Simulation summary

Formula  Space group  Case  Functional  Remark  Result
Sr$_{2}$Zn$_{2}$O$_{2}$TeS  P3m1, no. 156  -  HSE06 with spin–orbit coupling  -  intrinsic electrical conductivity divided by the relaxation time at 900 K 0.0014 ×10¹⁸ per Ω m s
hungchaoite (MgB$_{4}$O$_{5}$(OH)$_{4}$·7H$_{2}$O)  -  -  r2SCAN+rVV10  -  ΔE$_{f}$ -1.59 eV per atom
MgHfPt2Sb2  I-42d  electrons  HSE06 with spin–orbit coupling  -  maximum PF/τ at 300 K with a Seebeck coefficient of at least 100 μV/K in magnitude 0.86 ×10¹⁰ W/(m K² s); maximum PF/τ at 600 K with a Seebeck coefficient of at least 100 μV/K in magnitude 3.4 ×10¹⁰ W/(m K² s)
(001) Cu$_{2}$CdSiSe$_{3}$S surface  Cm, no. 8  outermost layer a half-occupied layer of Cu, subsurface Se, from the bulk band edges  DFT (r2SCAN)  -  conduction band minimum below the vacuum level 4.02 eV
Cr$_{4}$Cd$_{2}$CAs  P$\bar{3}$m1, no. 164  -  DFT (PBEsol)  not the ground state; doubtful  bulk elastic modulus 164 GPa
CdHgZn$_{4}$Se$_{6}$  P3m1, no. 156  -  DFT (r2SCAN)  -  electron effective mass m* 0.09 m0
ZrTi$_{5}$C$_{3}$  C2/m, no. 12  -  PBEsol+DMFT at 600 K with a fixed double counting  -  smaller of the magnetic-ion shares of the valence and conduction band edge states in DMFT, taken as 0 when no gap exists or a wide band sets it 0.00 %
spodiosite-type Ca$_{2}$(AsO$_{4}$)Cl  -  -  DFT (r2SCAN)  -  static dielectric constant ε$_{0}$ 9.3
CdZnTe2  Cm  -  r2SCAN+rVV10  -  second-order elastic constant C$_{46}$ 5.4 GPa
Ba$_{3}$(BO$_{3}$)Br$_{3}$  P$\bar{1}$, no. 2  -  r2SCAN+rVV10  -  V/N 24.3 Å^3/atom
Ba$_{3}$YbRuIrO$_{9}$  P6$_{3}$mc, no. 186  -  DFT (r2SCAN)  -  electron occupation of the 5p subshell per barium atom 5.9; band center ε_5p − E$_{VBM}$ of occupied Ba states -12.18 eV; electron occupation of the 5d subshell per ytterbium atom 1.3; band center ε_5d − E$_{VBM}$ of occupied Yb states -3.75 eV; electron occupation of the 4f subshell per ytterbium atom 13.1; band center ε_4f − E$_{VBM}$ of occupied Yb states -1.83 eV
HfZr$_{2}$TaN$_{4}$  P2/m, no. 10  -  DFT (r2SCAN)  -  bulk resistivity times mean free path along the axis where the product is largest 7.92 ×10⁻¹⁶ Ω m²
BaSrZn$_{2}$  R3m, no. 160  neutral Zn vacancy defect (VZn) (site 1 of 2), 28-atom simulation cell, with respect to the elemental phases  hybrid DFT (HSE06)  doubtful: it includes the strain energy of another functional's geometry  formation energy 0.80 eV
La$_{2}$Bi$_{2}$In$_{2}$O  I4/mmm, no. 139  -  HISS  without LO-TO splitting  highest phonon wavenumber at q = 0 (without LO–TO splitting) 397 cm^-1
CsPmCr$_{2}$O$_{8}$  P$\bar{3}$m1, no. 164  -  hybrid DFT (HSE06)  4f levels left out  theoretical direct band gap 4.07 eV
Lu$_{3}$Se$_{2}$S$_{2}$  C2/m, no. 12  -  r2SCAN+rVV10, from the Fermi surface  -  average plasma frequency ω$_{p}$ 3.53 eV
K$_{2}$PaNbO$_{6}$  P4mm, no. 99  -  DFT (r2SCAN)  -  energy above the convex hull 9 meV/atom; atomisation energy per atom 6.22 eV per atom; volumetric mass density 5.55 g/cm3; DFT+SOC formation energy -3.075 eV per atom
a-O-Zr (33.3 at.% Zr, balance O)  -  interstitial Na (Na$_{\mathrm{i}}$), mean across sites  hybrid DFT (HSE06)  this method missed its lab check; a learned potential made the glass; only 1 of 6 sites gave a value  E$_{t}$ − E$_{V}$, vertical transition 0 → +1 3.85 eV; vertical charge transition level below the CBM, charge 0 to +1 1.29 eV
Nb$_{2}$IrPd  -  (110) thin film, thickness ~8 Å, V replacing the outermost Nb atoms  DFT (r2SCAN)  -  work function φ 4.37 eV
HfZnAl  P63/mmc  -  DFT (r2SCAN)  -  perceptual lightness L* 74; a* (CIELAB colour) 1; CIELAB b* 4; C*$_{ab}$ 4
HoRh$_{6}$Ge$_{4}$  P$\bar{6}$m2, no. 187  -  DFT (r2SCAN)  -  bare plasma frequency ω$_{pl}$ 3.14 eV; r.m.s. Fermi speed 4.15 ×10⁵ m/s; resistivity–mean free path product (ρλ) 22.5 ×10⁻¹⁶ Ω m²; ħω_p,min 2.96 eV; largest intraband plasma frequency 3.47 eV; figure of merit ρλ along the optimal transport axis 19.0 ×10⁻¹⁶ Ω m²
zinc silicate  Pnma, no. 62  -  r2SCAN with spin–orbit coupling  -  SOC-induced valence-band spin splitting 0.00 meV; valence-band spin-splitting constant 0.00 eV Å; conduction-electron spin splitting 0.00 meV; coefficient α of the linear-in-k spin splitting in the conduction band 0.00 eV Å
ZnSnP$_{14}$  Pnma, no. 62  substitutional Se impurity at the P site (SeP), 8d (0.14, 0.05, 0.12), at the defect's most favourable chemical potentials  r2SCAN with HSE06 band edges  -  formation energy at the VBM for charge state +1 0.01 eV; formation energy at the VBM for charge state 0 1.34 eV; formation energy at the VBM for charge state -1 2.72 eV
La3Ga3Ge  Imm2  -  DFT (r2SCAN)  -  bulk resistivity times mean free path along the axis where the product is largest 60.4 ×10⁻¹⁶ Ω m²; current spin polarization 38 %
rutile GeO2  P42/mnm  Sb on Ge's site next to a vacancy of Ge  hybrid DFT (HSE06)  v_Ge can rearrange into a lower defect  pairing energy for E$_{F}$ at midgap (positive means attraction) 1.72 eV
Au$_{5}$Al$_{4}$  Immm, no. 71  -  DFT (r2SCAN)  -  V/N 16.5 Å^3/atom
Ho2InGe2  P4/mbm  -  DFT (r2SCAN)  -  bulk elastic modulus 75 GPa
YCuO3  Pnma  at 300 K  DFT (r2SCAN)  -  median free path of the heat carriers 30 nm; median v$_{g}$ of heat-carrying phonons 3.1 km/s; median relaxation time of heat-carrying phonons 8.9 ps
Sr$_{3}$Se$_{2}$S  P$\bar{3}$m1, no. 164  electrons as charge carriers  r2SCAN with spin–orbit coupling  -  absolute Seebeck coefficient S(T = 900 K) at doping level N = 1e+18 cm⁻³ -636 uV/K; absolute Seebeck coefficient S(T = 900 K) at doping level N = 1e+19 cm⁻³ -438 uV/K; absolute Seebeck coefficient S(T = 900 K) at doping level N = 1e+20 cm⁻³ -245 uV/K; absolute Seebeck coefficient S(T = 900 K) at doping level N = 1e+21 cm⁻³ -85 uV/K
P4/mmm titanium aluminide (001) on P$\bar{1}$ HZO(101) [baddeleyite (-101)]  -  -  r2SCAN+rVV10  this method failed a lab check: work of separation  work of separation (WoS) 2.38 J/m^2
Ra$_{2}$Te$_{3}$  P$\bar{1}$, no. 2  -  r2SCAN+rVV10  -  energy above the convex hull 65 meV/atom; atomisation energy per atom 3.72 eV per atom; volumetric mass density 6.25 g/cm3; DFT+SOC formation energy -1.546 eV per atom
AgZn$_{6}$Ga$_{2}$  Immm, no. 71  -  DFT (r2SCAN)  -  G 36.1 GPa; Young's modulus 93.4 GPa; Poisson's ratio σ 0.29; volumetric mass density 7.21 g/cm3; bulk modulus (K) 69.6 GPa; elastic anisotropy index Aᵁ 1.8